Te2O5 [P21] | r2SCAN meta-GGA | elastic modulus c<sub>11</sub>: 190 GPa | elastic modulus c<sub>12</sub>: 68.0 GPa | elastic modulus c<sub>13</sub>: 4.5 GPa | elastic modulus c<sub>22</sub>: 135 GPa | elastic modulus c<sub>23</sub>: 6.0 GPa | elastic modulus c<sub>33</sub>: 79.7 GPa
CuMnPd<sub>6</sub> [P4/mmm] | r2SCAN meta-GGA | elastic modulus c<sub>11</sub>: 208 GPa | elastic modulus c<sub>12</sub>: 148 GPa | elastic modulus c<sub>13</sub>: 150 GPa | elastic modulus c<sub>33</sub>: 211 GPa | elastic modulus c<sub>44</sub>: 77.2 GPa | elastic modulus c<sub>66</sub>: 76.6 GPa
MgN<sub>2</sub>V [P2/c] | r2SCAN meta-GGA | elastic modulus c<sub>44</sub>: 127 GPa | elastic modulus c<sub>55</sub>: 165 GPa | elastic modulus c<sub>66</sub>: 142 GPa | elastic modulus c<sub>15</sub>: 18.4 GPa | elastic modulus c<sub>25</sub>: -1.2 GPa | elastic modulus c<sub>35</sub>: -14.1 GPa
C<sub>10</sub>H<sub>15</sub>N<sub>5</sub>O<sub>4</sub> [P2<sub>1</sub>] | r²SCAN+rVV10 | elastic modulus c<sub>44</sub>: 15.1 GPa | elastic modulus c<sub>55</sub>: 14.3 GPa | elastic modulus c<sub>66</sub>: 7.3 GPa | elastic modulus c<sub>15</sub>: -5.4 GPa | elastic modulus c<sub>25</sub>: -4.7 GPa | elastic modulus c<sub>35</sub>: -12.3 GPa
Ga<sub>3</sub>Y<sub>3</sub>Zn [C2/m] | r2SCAN meta-GGA | elastic modulus c<sub>11</sub>: 141 GPa | elastic modulus c<sub>12</sub>: 47.9 GPa | elastic modulus c<sub>13</sub>: 35.1 GPa | elastic modulus c<sub>22</sub>: 137 GPa | elastic modulus c<sub>23</sub>: 47.2 GPa | elastic modulus c<sub>33</sub>: 143 GPa
ordered CuInSe<sub>1.5</sub>S<sub>0.5</sub> [C2] | r2SCAN meta-GGA | elastic modulus c<sub>46</sub>: 0.2 GPa
CrS<sub>3</sub>Tl<sub>3</sub> [P2<sub>1</sub>/m] | r²SCAN+rVV10 | elastic modulus c<sub>46</sub>: -0.9 GPa
AlBaLaO<sub>4</sub> [P2<sub>1</sub>2<sub>1</sub>2<sub>1</sub>] | r2SCAN meta-GGA | elastic modulus c<sub>44</sub>: 49.3 GPa | elastic modulus c<sub>55</sub>: 65.9 GPa | elastic modulus c<sub>66</sub>: 41.7 GPa
C8H18Cl2N2O2Zn [P-1] | r²SCAN+rVV10 | elastic modulus c<sub>24</sub>: 0.8 GPa | elastic modulus c<sub>25</sub>: -0.3 GPa | elastic modulus c<sub>26</sub>: -1.7 GPa | elastic modulus c<sub>34</sub>: -1.5 GPa | elastic modulus c<sub>35</sub>: -0.2 GPa | elastic modulus c<sub>36</sub>: 0.8 GPa
NiCoO3 [P-1] | r²SCAN+U | elastic modulus c<sub>45</sub>: -0.3 GPa | elastic modulus c<sub>46</sub>: 2.7 GPa | elastic modulus c<sub>56</sub>: -3.7 GPa
Au<sub>3</sub>Hf<sub>2</sub>Pd [P4mm] | r2SCAN meta-GGA | elastic modulus c<sub>11</sub>: 217 GPa | elastic modulus c<sub>12</sub>: 170 GPa | elastic modulus c<sub>13</sub>: 123 GPa | elastic modulus c<sub>33</sub>: 328 GPa | elastic modulus c<sub>44</sub>: 73.0 GPa | elastic modulus c<sub>66</sub>: 119 GPa
Ba2PtSb2 [C2/m] | r²SCAN+rVV10 | elastic modulus c<sub>46</sub>: 1.6 GPa
CFe<sub>2</sub>GeSc [Cmcm] | r2SCAN meta-GGA | elastic modulus c<sub>11</sub>: 184 GPa | elastic modulus c<sub>12</sub>: 116 GPa | elastic modulus c<sub>13</sub>: 99.3 GPa | elastic modulus c<sub>22</sub>: 232 GPa | elastic modulus c<sub>23</sub>: 89.4 GPa | elastic modulus c<sub>33</sub>: 282 GPa
Mo<sub>3</sub>TaZr<sub>2</sub> [R-3m] | r2SCAN meta-GGA | elastic modulus c<sub>11</sub>: 280 GPa | elastic modulus c<sub>12</sub>: 150 GPa | elastic modulus c<sub>13</sub>: 135 GPa | elastic modulus c<sub>33</sub>: 286 GPa | elastic modulus c<sub>44</sub>: 58.3 GPa | elastic modulus c<sub>14</sub>: 3.4 GPa
MgO<sub>21</sub>P<sub>6</sub>Ta<sub>2</sub> [P2<sub>1</sub>/c] | r2SCAN meta-GGA | elastic modulus c<sub>46</sub>: 5.2 GPa
Au3Zn2Al2 [C2/m] | r2SCAN meta-GGA | elastic modulus c<sub>11</sub>: 176 GPa | elastic modulus c<sub>12</sub>: 102 GPa | elastic modulus c<sub>13</sub>: 92.1 GPa | elastic modulus c<sub>22</sub>: 143 GPa | elastic modulus c<sub>23</sub>: 84.9 GPa | elastic modulus c<sub>33</sub>: 168 GPa
Al<sub>6</sub>Ni<sub>5</sub>Pt [Cmmm] | r2SCAN meta-GGA | elastic modulus c<sub>44</sub>: 125 GPa | elastic modulus c<sub>55</sub>: 126 GPa | elastic modulus c<sub>66</sub>: 37.6 GPa
BaAu2GaSi [P4/nmm] | r2SCAN meta-GGA | elastic modulus c<sub>11</sub>: 125 GPa | elastic modulus c<sub>12</sub>: 44.6 GPa | elastic modulus c<sub>13</sub>: 65.9 GPa | elastic modulus c<sub>33</sub>: 110 GPa | elastic modulus c<sub>44</sub>: 45.0 GPa | elastic modulus c<sub>66</sub>: 25.1 GPa
ferrous metasilicate [C2/c] | r²SCAN+U | elastic modulus c<sub>44</sub>: 67.5 GPa | elastic modulus c<sub>55</sub>: 23.0 GPa | elastic modulus c<sub>66</sub>: 37.1 GPa | elastic modulus c<sub>15</sub>: 28.1 GPa | elastic modulus c<sub>25</sub>: 30.2 GPa | elastic modulus c<sub>35</sub>: 51.2 GPa
CuHf<sub>3</sub>Si<sub>3</sub> [C2/m] | r2SCAN meta-GGA | elastic modulus c<sub>44</sub>: 140 GPa | elastic modulus c<sub>55</sub>: 91.9 GPa | elastic modulus c<sub>66</sub>: 110 GPa | elastic modulus c<sub>15</sub>: -1.2 GPa | elastic modulus c<sub>25</sub>: 0.7 GPa | elastic modulus c<sub>35</sub>: 2.3 GPa
KNa<sub>2</sub>Sb [Fm-3m] | r²SCAN+rVV10 | elastic modulus c<sub>11</sub>: 38.0 GPa | elastic modulus c<sub>12</sub>: 14.5 GPa | elastic modulus c<sub>44</sub>: 20.3 GPa
YCo4Sn4Ge2 [I-42m] | r2SCAN meta-GGA | elastic modulus c<sub>11</sub>: 217 GPa | elastic modulus c<sub>12</sub>: 59.1 GPa | elastic modulus c<sub>13</sub>: 75.5 GPa | elastic modulus c<sub>33</sub>: 241 GPa | elastic modulus c<sub>44</sub>: 67.0 GPa | elastic modulus c<sub>66</sub>: 21.2 GPa
CuMg<sub>4</sub>Rh<sub>3</sub> [I4/mmm] | r2SCAN meta-GGA | elastic modulus c<sub>11</sub>: 204 GPa | elastic modulus c<sub>12</sub>: 51.8 GPa | elastic modulus c<sub>13</sub>: 88.0 GPa | elastic modulus c<sub>33</sub>: 165 GPa | elastic modulus c<sub>44</sub>: 77.1 GPa | elastic modulus c<sub>66</sub>: 40.0 GPa
Cu<sub>3</sub>GaZr<sub>4</sub> [Pmm2] | r2SCAN meta-GGA | elastic modulus c<sub>44</sub>: 68.8 GPa | elastic modulus c<sub>55</sub>: 10.5 GPa | elastic modulus c<sub>66</sub>: 71.1 GPa